sodium antimonite (NaSbO2) (space group C2/c, #15) by DFT (r2SCAN) => total magnetic moment per formula unit 0.00 μB
CoFe (space group Cmme, #67) by DFT (LDA) (remark: another spin order may be lower) => net moment per formula unit 4.04 μB
sodium hydroxide (NaOH) (space group Pnma, #62) by DFT (r2SCAN) => total spin moment 0.00 μB per formula unit
Ti4VN5 (space group I4/mmm, #139) by DFT (r2SCAN) => total spin moment per formula unit 0.00 μB
La2C2Sb (space group C2/m, #12) by DFT (r2SCAN) => magnetic moment per formula unit 0.00 μB
MgTi2N3 (space group P-3m1) by DFT (r2SCAN) => net magnetic moment 0.00 μB per formula unit
rhombohedral BiAlO3 (space group R3c, #161) by r2SCAN+rVV10 => magnetic moment 0.00 μB per formula unit
Fe9ZnCd2 (space group Cmmm, #65) by TM (remark: doubtful: the run may have ended in a false, metastable or unconverged electronic or spin state; another spin order may be lower) => total spin moment per formula unit 20.79 μB
YMn2Zn (space group R3m) by DFT (PBEsol) => net magnetic moment 0.02 μB per formula unit
NbTeI3 (space group P2/c) by r2SCAN+D3 => total spin moment 0.00 μB/formula unit
LaGaWO6 (space group P312) by DFT (r2SCAN) => magnetic moment 0.00 μB/formula unit
Fe2PdS4 (space group P-4m2) by r2SCAN+rVV10 => net moment per formula unit 1.06 μB
SrMn2Bi2 (space group P-3m1, #164) by WC (remark: not the ground state) => magnetic moment per formula unit 9.39 μB
Pt2PdNi3 (space group P2/m) by BLYP+SOC (remark: another spin order may be lower) => magnetic moment 2.57 μB/formula unit
YFe2H3 (space group R-3m) by DFT (r2SCAN) => net moment per formula unit 5.02 μB
LaIr3 (space group R-3m, #166) by optB86b-vdW => net moment per formula unit 0.00 μB
LiAlSeCl2 (space group Cc, #9) by r2SCAN+rVV10 => magnetic moment 0.00 μB per formula unit
Rb2VBr4Cl2 (space group I4/mmm) by r2SCAN+U+rVV10 => total magnetic moment 0.00 μB per formula unit
AlSi3C3 (space group P63/mcm) by DFT (r2SCAN) => total magnetic moment 0.00 μB per formula unit
CuSn2As3 (space group Cc, #9) by r2SCAN+rVV10 => net magnetic moment 0.00 μB per formula unit
Li7Ag2As3 (space group Cc) by r2SCAN+rVV10 => magnetic moment per formula unit 0.00 μB
Bi2TeSeS (space group R3m, #160) by r2SCAN+rVV10 => total spin moment 0.00 μB per formula unit
Rb3MoF7 (space group Cm) by r2SCAN+U => magnetic moment 2.00 μB per formula unit
Fe3Co4Si (space group I4/mmm, #139) by DFT (r2SCAN) => total moment μ_tot 15.72 μB per formula unit